| Compound | Space group | Theory | Lowest optical-branch frequency at the BZ center (negative for an imaginary mode) [cm^-1] |
|---|---|---|---|
| magnesium germanium nitride | R-3m | SevenNet-l3i5 (machine-learned potential) | 161.4 |